First-principles data

SevenNet-l3i5 (machine-learned potential) run on wolframite-type scandium orthoniobate (space group P2/c) finished: conventional cell volume (Z = 2) = 145.1 Å³
r2SCAN+D3(BJ) run on sodium tin phosphide (NaSnP) (space group P6₃mc) finished: cell volume V (Z = 2) = 148.9 Å³
DFT-PBEsol run on zirconium iridium bismuth antimonide (Zr₆IrBiSb) (space group P-62m) finished: unit-cell volume (18 atoms) = 388.8 Å³, volume per atom = 21.60 Å³
DFT (LDA) run on cubic rubidium magnesium trifluoride finished: volume of the unit cell (5 atoms) = 63.10 Å³, volume per atom = 12.62 Å³
DFT-PBEsol run on Na₄Mg₂SeS₃ (space group Amm2) finished: unit cell volume = 507.3 Å³, number of formula units Z = 2
HSE12s run on ordered Ba₀.₅Sr₀.₅Mg₂Ag₃ (space group P6/mmm) finished: cell volume = 290.8 Å³, number of atoms in the cell = 12
DFT-PBE run on intermetallic CuNi₃Ag₂Sn₂ (space group Pmm2) finished: volume of the conventional unit cell (Z = 1) = 122.2 Å³
DFT (r2SCAN) run on lithium lutetium oxide (LiLu₃O₅) (space group P-1) finished: unit-cell volume = 697.7 Å³, number of formula units Z = 6